Calculated properties

F$_6$MgPd [Fm-3m]
functional: GW (G0W0@r2SCAN)
calculated band gap: 5.6 eV

Au$_5$BaZn [I-4m2]
functional: DFT (PBEsol)
calculated band gap: 0.0 eV